Task: estimate the r2SCAN result for Sr2AgAu4Sn3 in #115.
Answer: ΔE_hull 3 meV per atom, crystal binding energy relative to isolated atoms 3.55 eV per atom, DOS(EF) 0.35 per eV per atom, bare electronic specific heat coefficient γ 8.3 mJ/(mol K²), ρ 9.63 g/cc and E_form (SOC) -0.563 eV per atom